HfTiO4 in Pc by SevenNet-0 (machine-learned potential) → conventional cell volume 132.5 Å³, number of atoms in the cell 12